First-principles data

r2SCAN+U gives rhombohedral indium aluminum molybdenum oxide In2AlMoO6 (space group R3, No. 146) (at 300 K) an upper cut-off frequency enclosing 50% of the integrated spectral thermal conductivity κ(ω) for 100 nm grains of 88 1/cm and an upper cut-off frequency enclosing 90% of the integrated spectral thermal conductivity κ(ω) for 100 nm grains of 170 1/cm.